Simulation summary

Q: What does HSE06, with r²SCAN's spin-orbit correction give for HgBeTe2 (I-42d, no. 122) (light: 638, lifetime: 1, gap: HSE06, bands: semilocal)?
A: The calculated cell absorber Eg is 1.61 eV.